First-principles data

RhIrSi₂ (P2₁/m), 1/1 SL by r²SCAN → mean distance from Ir to its 6 nearest neighbours 2.468 Å, mean distance from Rh to its 6 nearest neighbours 2.457 Å